{"formula": "TlCe(SO4)2", "sg": "R-3m", "xc": "r2SCAN+U", "electron density of states mass [m_e]": 28, "effective density of conduction states at 300 K [per cm³]": 3.8e+21, "distance to the next conduction band of its spin [eV]": 0.07, "distance to the conduction bottom of the other spin [eV]": 0.90, "hole density of states mass [m_e]": 30, "effective density of valence states at 300 K [per cm³]": 4.2e+21}
{"formula": "rhombohedral Y2AsSe(10-17) slab", "sg": "#166", "xc": "r2SCAN", "work function [eV]": 3.30}
{"formula": "monoclinic KNaZnS2", "sg": "#15", "xc": "r2SCAN+rVV10", "field gradient Vzz (S) [×10²¹ V/m²]": -4.56, "field gradient's asymmetry (S)": 0.82, "quadrupole coupling size (S) [MHz]": 7.65, "highest NQR line (S) [MHz]": 4.23}
{"formula": "tetragonal Ba5B4TeO14", "sg": "#128", "xc": "r2SCAN", "electronic permittivity": 3.24, "ionic permittivity": 9.88, "refractive index": 1.80, "birefringence": 0.036, "reflectance below the gap": 0.082, "electronic polarisability [Å³ per formula unit]": 35.1}
{"formula": "rhombohedral BaPdAu2", "sg": "#166", "xc": "LDA", "remark": "without LO-TO splitting", "top optical phonon [cm⁻¹]": 174}
{"formula": "amorphous Zn73Hf20Ga7 oxide", "xc": "r2SCAN+rVV10", "remark": "a learned potential made the glass", "density [g/cm³]": 6.37}
{"formula": "monoclinic Sb2(SO4)3", "sg": "#14", "case": "tin dopant on an antimony site (Sn(Sb)), on the 4e position, fractional coordinates 0.12, 0.2, 0.44", "xc": "DD-RSH-CAM", "transition level above valence band (+1/-1) [eV]": 2.92, "transition level below conduction band (+1/-1) [eV]": 4.30}
{"formula": "orthorhombic CaLaZn4", "sg": "#71", "xc": "r2SCAN", "nearest neighbours (Zn–Zn) [Å]": 2.56, "nearest neighbours (Ca–Zn) [Å]": 3.18, "nearest neighbours (La–Zn) [Å]": 3.22}
{"formula": "YTa2Al4", "sg": "I4/mmm", "xc": "r2SCAN", "unscreened plasma energy of free electrons [eV]": 3.94, "least unscreened plasma energy over polarisations [eV]": 3.74, "lowest plasmon [eV]": 17.33, "sunlight absorbed by an opaque piece [%]": 46, "daylight through a 10 nm film [%]": 22, "width of hyperbolic range [eV]": 0.00}
{"formula": "rhombohedral ZnGaAsS", "sg": "#160", "xc": "r2SCAN", "isochoric specific heat at 298 K [J/(g K)]": 0.378}
{"formula": "tetragonal Sc3VO", "sg": "#123", "xc": "r2SCAN", "states at the Fermi level [per eV per atom]": 0.50}
{"formula": "hexagonal Y8IrIn3", "sg": "#186", "xc": "r2SCAN", "mean Bader charge (Y) [e]": 1.37, "mean Bader charge (Ir) [e]": -3.63, "mean Bader charge (In) [e]": -2.45}
{"formula": "HfIr3(111) (Pm-3m) on MoO2(100) (P4_2/mnm)", "xc": "r2SCAN+rVV10", "work of separation [J/m²]": 2.83, "shortest distance across [Å]": 2.11, "contact potential [eV]": -1.34}
{"formula": "tetragonal Mg5InSn4", "sg": "#123", "xc": "r2SCAN", "reflectance (450 nm) [%]": 71, "reflectance (550 nm) [%]": 63, "reflectance (633 nm) [%]": 92, "reflectance (650 nm) [%]": 94}
{"formula": "cubic ZrRhSn", "sg": "#216", "xc": "r2SCAN with the coupling to phonons", "Sommerfeld coefficient γ in r2SCAN [mJ/(mol K²)]": 24.74}
{"formula": "tetragonal Mn2PtGe", "sg": "#123", "xc": "WC", "remark": "doubtful: it includes the strain energy of another functional's geometry", "energy of formation [eV per atom]": -0.14}